According to hybrid DFT (HSE06), Vac<sub>Ti</sub><sup>×</sup> in Zr<sub>3</sub>Ti<sub>3</sub>NiSb<sub>2</sub> [P31m, #157] (27 atoms/cell) has a near-Fermi-level density of states (DOS, window half-width ≈ 0.4 eV) of 0.604 states/eV per atom.

At the r2SCAN+U level, Cd<sub>6</sub>FeO<sub>8</sub> [I4/mmm, #139] shows a mean net atomic charge of Cd from Bader analysis of 1.28 e, a mean net atomic charge of Fe from Bader analysis of 1.94 e and a mean net atomic charge of O from Bader analysis of -1.20 e.